With PBEsol, we obtain for Hg$_4$Zn$_4$S$_7$Se in P3m1 a lowest zone-center optical phonon frequency (negative if imaginary) of 14.97 cm⁻¹. With HSE06, we obtain for Ga$_4$AlP$_4$As in I$\bar{4}$m2 a lowest zone-center optical phonon frequency (negative if imaginary) of 74.67 cm⁻¹. Calculations on CsSnGaF$_6$ in P1 ([001] axis strained uniaxially by -3.6%) with PET-MAD-S 1.6+D3(BJ) (machine-learned potential) (remark: doubtful: this method may have relaxed the cell to another structure than the given one) yield a lowest zone-center optical phonon frequency (negative if imaginary) of 37.93 cm⁻¹. With r2SCAN, we obtain for AgSnF$_6$ in P$\bar{1}$ (+3% equibiaxial strain in (001), other strain components zero) a lowest zone-center optical phonon frequency (negative if imaginary) of 71.18 cm⁻¹.